DFT results

V6CoAu (space group Pm-3) by r²SCAN → d ln μ/d ln V of the magnetic moment μ 8.47, hydrostatic bulk modulus 177 GPa
La4Mg3Fe (space group P4/mmm) by r²SCAN → d ln μ/d ln V of the magnetic moment μ 0.43, hydrostatic bulk modulus 35.4 GPa
Ta6FeIn (space group Pm-3) by r²SCAN → d ln μ/d ln V of the magnetic moment μ 1.70, hydrostatic bulk modulus 185 GPa
Zr6CoCu (space group I4/mmm) by r²SCAN → d ln μ/d ln V of the magnetic moment μ 1.18, hydrostatic bulk modulus 106 GPa
Y4CoRh3 (space group P4/mmm) by r²SCAN → d ln μ/d ln V of the magnetic moment μ 1.95, hydrostatic bulk modulus 103 GPa
TiMn2Ga3 (space group Cmmm) by r²SCAN → d ln μ/d ln V of the magnetic moment μ 0.80, hydrostatic bulk modulus 99.4 GPa
Ti3V3Au2 (space group Pmm2) by r²SCAN → d ln μ/d ln V of the magnetic moment μ 3.76, hydrostatic bulk modulus 144 GPa
Sc2TiGaN (space group P4/mmm) by r²SCAN → d ln μ/d ln V of the magnetic moment μ 2.38, hydrostatic bulk modulus 128 GPa
MgMnSn (space group P4/nmm) by r²SCAN → d ln μ/d ln V of the magnetic moment μ 0.48, hydrostatic bulk modulus 54.1 GPa
Sc3Zr3FeSb2 (space group P-62m) by r²SCAN → d ln μ/d ln V of the magnetic moment μ 1.01, hydrostatic bulk modulus 78.6 GPa
Ba2YReO6 (space group Fm-3m) by r²SCAN → d ln μ/d ln V of the magnetic moment μ 0.07, hydrostatic bulk modulus 154 GPa
GaCrGeO6 (space group P4_2nm) by r2SCAN+U → d ln μ/d ln V of the magnetic moment μ 3.12, hydrostatic bulk modulus 233 GPa
TiMnAl2 (space group P4/mmm) by r²SCAN → d ln μ/d ln V of the magnetic moment μ 1.48, hydrostatic bulk modulus 97.0 GPa
MgCr5Se8 (space group F-43m) by r²SCAN → d ln μ/d ln V of the magnetic moment μ 0.38, hydrostatic bulk modulus 73.4 GPa
Sr2AlZrS5 (space group Cmc21) by r²SCAN → d ln μ/d ln V of the magnetic moment μ 1.99, hydrostatic bulk modulus 51.8 GPa
TiCrC2 (space group P63/mmc) by r²SCAN → d ln μ/d ln V of the magnetic moment μ 16.4, hydrostatic bulk modulus 255 GPa
Sr4MgGa2 (space group R-3m) by r²SCAN → d ln μ/d ln V of the magnetic moment μ 0.62, hydrostatic bulk modulus 23.5 GPa
CrRh4Al3 (space group Pmmm) by r²SCAN → d ln μ/d ln V of the magnetic moment μ 0.66, hydrostatic bulk modulus 207 GPa
Ti5VCo4 (space group P4/mmm) by r²SCAN → d ln μ/d ln V of the magnetic moment μ 2.78, hydrostatic bulk modulus 144 GPa
Co2NiGa4 (space group I4/mmm) by r²SCAN → d ln μ/d ln V of the magnetic moment μ 2.50, hydrostatic bulk modulus 153 GPa
BaFeRuO6 (space group P312) by r2SCAN+U → d ln μ/d ln V of the magnetic moment μ 0.21, hydrostatic bulk modulus 68.7 GPa
Ti5VZn2 (space group I4/mmm) by r²SCAN → d ln μ/d ln V of the magnetic moment μ 1.62
LaCoPO (space group P4/nmm) by r²SCAN → d ln μ/d ln V of the magnetic moment μ 0.66, hydrostatic bulk modulus 107 GPa
CaMnIrP2 (space group I-4m2) by r²SCAN → d ln μ/d ln V of the magnetic moment μ 0.69, hydrostatic bulk modulus 110 GPa
Ti3PdPt2ZnIn2 (space group Amm2) by r²SCAN → d ln μ/d ln V of the magnetic moment μ -0.27, hydrostatic bulk modulus 143 GPa
Cr3SnN (space group P-4m2) by r²SCAN → d ln μ/d ln V of the magnetic moment μ 0.90, hydrostatic bulk modulus 115 GPa
Sc4CoPd2 (space group R-3m) by r²SCAN → d ln μ/d ln V of the magnetic moment μ 2.38, hydrostatic bulk modulus 91.6 GPa
La2MnPd4As3 (space group P-4m2) by r²SCAN → d ln μ/d ln V of the magnetic moment μ 0.24, hydrostatic bulk modulus 109 GPa
ZrFeB4 (space group Cmmm) by r²SCAN → d ln μ/d ln V of the magnetic moment μ 6.76, hydrostatic bulk modulus 216 GPa
Eu2IrGa3 (space group P6_3/mmc) by r²SCAN → d ln μ/d ln V of the magnetic moment μ 0.06, hydrostatic bulk modulus 77.1 GPa
V3MoMn2 (space group P4/mmm) by r²SCAN → d ln μ/d ln V of the magnetic moment μ 2.07, hydrostatic bulk modulus 124 GPa
Cu2MnSe4 (space group Imma) by r²SCAN → d ln μ/d ln V of the magnetic moment μ 0.68, hydrostatic bulk modulus 65.9 GPa